Calculations on La₂ZnRhO₆ (space group P2₁/c, monoclinic) with r2SCAN meta-GGA yield a net magnetic moment of 0.1 μB per atom.
Calculations on V₃Rh₃Co₂ (space group Immm, orthorhombic) with N12 yield a net magnetic moment of 0.1 μB per atom.
With r2SCAN meta-GGA, we obtain for W₂RhZn (space group Pmmn, orthorhombic) a net magnetic moment of 0.0 μB per atom.
With r2SCAN meta-GGA, we obtain for La₃DyC₈ (space group P4/mmm, tetragonal) (remark: 4f moments left out) a net magnetic moment of 0.0 μB per atom.
Calculations on Fe₂CuGe (space group P4/mmm, tetragonal) with r2SCAN meta-GGA (remark: the magnetic order is undecided) yield a net magnetic moment of 1.3 μB per atom.
With EV93, we obtain for CmO₂ (space group Fm-3m, cubic) (-1% equibiaxial strain in (111)) a net magnetic moment of 2.0 μB per atom.
With r2SCAN meta-GGA, we obtain for platinum monogermanide (space group P2₁3, cubic) a net magnetic moment of 0.0 μB per atom.
Calculations on ScNiRhSn (space group F-43m, cubic) with r2SCAN meta-GGA yield a net magnetic moment of 0.0 μB per atom.
Calculations on the (100) MnAg₃S₄ surface (space group I-42m, tetragonal) (d_slab = 5.6 Å) with r2SCAN meta-GGA yield a net magnetic moment of 0.2 μB per atom.
With r2SCAN meta-GGA, we obtain for tantalum hemicarbide (space group P-31m, trigonal) a net magnetic moment of 0.0 μB per atom.
With r2SCAN meta-GGA, we obtain for Sc₂CrC₃ (space group Pbam, orthorhombic) a net magnetic moment of 0.2 μB per atom.
With r2SCAN meta-GGA, we obtain for TlCr₃S₅ (space group C2/m, monoclinic) a net magnetic moment of 0.0 μB per atom.
Calculations on Cs₅Pt₄In (space group I-4, tetragonal) with r2SCAN meta-GGA yield a net magnetic moment of 0.0 μB per atom.
With r2SCAN+U, we obtain for CuMg14ZnO16 (space group Cmmm) (remark: the magnetic order is undecided) a net magnetic moment of 0.0 μB per atom.
Calculations on K3PuBr6 (space group R-3) with r2SCAN+U yield a net magnetic moment of 0.5 μB per atom.
With r2SCAN meta-GGA, we obtain for MnNi₁₅As₄ (space group P4/mmm, tetragonal) a net magnetic moment of 0.5 μB per atom.
Calculations on AlNiF6 (space group R-3) (on the lattice of CrNiF6) with DFT (PBEsol) (remark: doubtful: two programs disagree under PBEsol) yield a net magnetic moment of 0.4 μB per atom.
With HSE06 hybrid DFT, we obtain for FeRhAl₂ (space group P4/mmm, tetragonal) (using the FeCoAl₂ cell parameters) a net magnetic moment of 0.0 μB per atom.
With r2SCAN+rVV10, we obtain for KSc4Zr4Nb2C9F2 (space group R-3m) a net magnetic moment of 0.0 μB per atom.
Calculations on TaVPt6 (space group Cmmm) (+0.8% biaxial strain in the (001) plane) with HSE12s yield a net magnetic moment of 0.2 μB per atom.
With r2SCAN+rVV10, we obtain for FeC₄PH₁₂Br₄ (space group F-43m, cubic) a net magnetic moment of 0.0 μB per atom.
With DFT (PBEsol), we obtain for MnSO4 (space group Cmcm) (-1.2% biaxial strain in the (001) plane) a net magnetic moment of 0.8 μB per atom.
Calculations on Bi2Mg15Te12 (space group R-3) with r2SCAN+rVV10 yield a net magnetic moment of 0.0 μB per atom.
With r2SCAN meta-GGA, we obtain for Nb₁₂In₃Sn (space group Pmmm, orthorhombic) a net magnetic moment of 0.1 μB per atom.
Calculations on Al₃VO₄Cl₄ (space group Fmm2, orthorhombic) (using the Sc₃VO₄Cl₄ cell parameters) with r2SCAN+D3(BJ)-ATM yield a net magnetic moment of 0.2 μB per atom.
Calculations on Li₂PbUSe₄ (space group P2/m, monoclinic) with r2SCAN meta-GGA yield a net magnetic moment of 0.0 μB per atom.
With HSE06 hybrid DFT, we obtain for LiOsP₂O₆ (space group R3m, rhombohedral) a net magnetic moment of 0.3 μB per atom.
Calculations on szomolnokite (FeSO₄·H₂O) (space group C2/c, monoclinic) with r2SCAN+D4 (remark: in its own antiferromagnetic order) yield a net magnetic moment of 0.0 μB per atom.
Calculations on Sc₁₆In₁₅AlO₄₈ (space group R3, rhombohedral) with r2SCANh yield a net magnetic moment of 0.0 μB per atom.
With r2SCAN meta-GGA, we obtain for Cr₂AsP (space group Pmmn, orthorhombic) a net magnetic moment of 0.0 μB per atom.
With HSE06 hybrid DFT, we obtain for MgGa₂GeN₄ (space group I-42m, tetragonal) a net magnetic moment of 0.0 μB per atom.
Calculations on NiFeF₄ (space group Cmmm, orthorhombic) with r2SCAN+U yield a net magnetic moment of 0.3 μB per atom.